Formula & Space group & Case & measured & Method & Result \\
\hline
F8 In2 Mo1 Na1 & C2/m & - & - & HSE & size of the largest magnetic moment inside any molybdenum atomic sphere 1.73 μB \\
C1 N2 V1 W2 & C2 & P = 5 GPa & - & HSE & volume 9.5 A^3/atom \\
Br6 Cl2 Na6 Zn1 & Fm-3m & - & - & r²SCAN+rVV10 & V_zz(Na) -0.25 ×10²¹ V/m²; EFG asymmetry (Na) 0.10; absolute value of the nuclear quadrupole coupling constant of sodium 0.626 MHz; maximum sodium nuclear quadrupole resonance (NQR) frequency 0.314 MHz; V_zz(Zn) 0.00 ×10²¹ V/m²; V_zz(Br) 11.4 ×10²¹ V/m² \\
Al1 Au1 La1 & Imm2 & - & - & r²SCAN & shear modulus μ 34.4 GPa; Young modulus 89.6 GPa; Poisson's ratio σ 0.30; crystal density 8.48 g cm⁻³; B 74.6 GPa; A^U 0.31 \\
Ge2 Rh2 Y1 (103) & I4/mmm & outermost layer Rh, subsurface Ge & - & r²SCAN & WF 4.33 eV \\
CaAl2O4-II & - & - & - & r²SCAN & net magnetic moment μ 0.00 Bohr magnetons per atom \\
As2 Rh1 & P2_1/c & - & - & r²SCAN & volume 17.5 A^3/atom \\
Ba2Ga6O11 & Pnnm & F on O's site, site 8h at 0.18 0.55 0.16 & - & r²SCAN with HSE06 band edges & (-/+) charge transition level above the VBM 4.14 eV; (-/+) charge transition level below the CBM 0.39 eV \\
Au4 Ga3 Si1 Sr2 & P-4m2 & - & - & r²SCAN & closest Au–Ga contact distance 2.59 Å; closest Au–Si contact distance 2.59 Å; closest Sr–Ga contact distance 3.41 Å \\
La1 Si2 Sr1 Zn2 & C2/m & - & - & PET-OMat-S (machine-learned potential) & incompressibility 62 GPa \\
C16H10F4I2N6O2 & P-1 & - & - & r²SCAN + spin-orbit coupling & spin-splitting energy ΔE (VB) 0.00 meV; valence-band spin-splitting coefficient α 0.00 eV Å; conduction-band spin splitting Δ_c 0.00 meV; conduction-band spin-splitting constant α 0.00 eV Å \\
Gd1 O2 S1 Sb1 & Cm & - & - & HSE & largest local magnetic moment (spin contribution) 6.849 μB \\
Ac1 Be2 H8 Na1 & P-3 & - & - & r²SCAN & energy above the convex hull 15 meV atom⁻¹; energy of cohesion 2.95 eV/atom; crystal density 3.27 g cm⁻³; spin-orbit-corrected formation energy per atom -0.373 eV/atom \\
ZnAl2O4 spinel & Fd-3m & - & C44 = 139 GPa (spinel, single crystal, 298 K, Brillouin scattering) & r²SCAN0 & C33 324 GPa; C44 158 GPa; C66 158 GPa \\
C9H16O & P31 & - & - & r²SCAN+rVV10 & computed energy band gap 6.00 eV \\
Pt1 Te2 & P-3m1 & neutral Pt vacancy, Pt-rich regime & - & r²SCAN+rVV10 & defect formation energy (no ionic relaxation) 2.08 eV; Δμ_tot 0.0 μB \\